First-principles data

r2SCAN+D3 gives C2H5S2Cl9 in P1 a magnetic moment of 0.00 μB per atom.
r2SCAN predicts that gadolinium monochloride in No. 166 has a magnetic moment of 3.97 μB per atom.
r2SCAN+rVV10 gives Cl3 Na7 S2 in No. 156 a magnetic moment of 0.00 μB per atom.
r2SCAN predicts that Ag2 C3 Ta2 Ti3 in No. 160 has a magnetic moment of 0.00 μB per atom.
r2SCAN predicts that Ge1 N3 P1 in No. 9 has a magnetic moment of 0.00 μB per atom.
r2SCAN predicts that Al1 La1 S4 Sn1 in No. 4 has a magnetic moment of 0.00 μB per atom.
rev-vdW-DF2 gives Cs6 Pt1 Te1 in No. 38 a magnetic moment of 0.00 μB per atom.
r2SCAN predicts that ThPO in P-3m1 has a magnetic moment of 0.00 μB per atom.
r2SCAN gives C1 N2 O1 Si3 in No. 26 a magnetic moment of 0.00 μB per atom.
r2SCAN gives cesium metaborate in No. 36 a magnetic moment of 0.00 μB per atom.
r2SCAN+rVV10 predicts that Au1 Cu1 Na2 O4 in No. 13 has a magnetic moment of 0.00 μB per atom.
r2SCAN+rVV10 predicts that Ba2 La1 Pt2 in No. 164 has a magnetic moment of 0.00 μB per atom.
PBE gives As1 Pt2 Sb1 Y2 in No. 115 a magnetic moment of 0.00 μB per atom.
r2SCAN predicts that Mn3CrS4 in Pmn21 has a magnetic moment of 0.12 μB per atom.
r2SCAN predicts that silver iodate in No. 62 has a magnetic moment of 0.00 μB per atom.
r2SCAN gives Ca2RhH5 in P4/mmm a magnetic moment of 0.08 μB per atom.
r2SCAN predicts that Ge1 Nb1 Tc2 in No. 63 has a magnetic moment of 0.00 μB per atom.
r2SCAN predicts that ScCrO4 in I41/a has a magnetic moment of 0.17 μB per atom.
r2SCAN+rVV10 predicts that MgIn2S4 in Fd-3m has a magnetic moment of 0.00 μB per atom.
r2SCAN predicts that Ga2 Mg1 Pt1 in No. 216 has a magnetic moment of 0.00 μB per atom.
r2SCAN+rVV10 gives Cl1 Cu1 Se1 Te1 in No. 14 a magnetic moment of 0.00 μB per atom.
r2SCAN predicts that Gd2Ru2Al in C2/c (remark: the magnetic order is undecided) has a magnetic moment of 2.83 μB per atom.
r2SCAN gives Cu1 Ge1 Nb3 Ti1 in No. 5 a magnetic moment of 0.00 μB per atom.
r2SCAN+rVV10 gives Tl3HgNbO5 in Cm a magnetic moment of 0.00 μB per atom.
r2SCAN gives Al1 Cu2 Ti1 in No. 139 a magnetic moment of 0.00 μB per atom.
HSEsol gives Ba2CaTeO6 in Fm-3m a magnetic moment of 0.00 μB per atom.
r2SCAN+rVV10 gives Ag1 Cr1 O4 Rb1 in No. 63 a magnetic moment of 0.00 μB per atom.
r2SCAN gives Aurivillius-phase strontium bismuth tantalate in No. 36 a magnetic moment of 0.00 μB per atom.
r2SCAN predicts that CsCl-type TaW has a magnetic moment of 0.00 μB per atom.
r2SCAN gives YHfTaO6 in Pc a magnetic moment of 0.00 μB per atom.
r2SCAN+D4 predicts that F3 Np1 O1 in No. 160 (remark: the magnetic order is undecided) has a magnetic moment of 0.40 μB per atom.
r2SCAN+rVV10 gives K2SiCl6 in Fm-3m a magnetic moment of 0.00 μB per atom.